CdZnHg2SeTe3 in Cm by HISS => mean electron effective mass 0.07 electron masses
KCoIrS3 in P21/m by r2SCAN => mean electron effective mass 12.00 electron masses
Li2PaBr6 in P-31m by r2SCAN+rVV10 => mean electron effective mass 17.00 electron masses
C16H14IN5 in P21 by r2SCAN+rVV10 => mean electron effective mass 7.80 electron masses
K2NdAcTe4 in P2/m by r2SCAN+rVV10 => mean electron effective mass 0.54 electron masses
CsK2TlCl4 in P2/m, +0.5% biaxial strain in the (010) plane by r2SCAN => mean electron effective mass 0.72 electron masses
K2Na3InCl6 in C2/m by r2SCAN+rVV10 => mean electron effective mass 1.00 electron masses
C9H6Cu3O9 in P2_1/m by r2SCAN+rVV10 => mean electron effective mass 7.10 electron masses
Sn2O3 in C2/m by r2SCAN+D3(BJ) => mean electron effective mass 0.36 electron masses
Hg2SnS2Br2 in P21/c by r2SCAN+rVV10 => mean electron effective mass 0.64 electron masses
Ag3PS4 in Pmn2_1, -1.2% uniaxial strain along [010] by PBEsol+D3 => mean electron effective mass 0.22 electron masses
LaLuO3 in Imma by r2SCAN-L => mean electron effective mass 1.12 electron masses
PbTiO3 in P2/c by r2SCAN => mean electron effective mass 1.20 electron masses
MgCdZn4Se6 in Pmm2 by r2SCAN => mean electron effective mass 0.14 electron masses
BeZn2HgTe4 in P-42m by HSE06 (remark: doubtful) => mean electron effective mass 0.15 electron masses
Cs2PbO3 in Cmcm by r2SCAN => mean electron effective mass 0.54 electron masses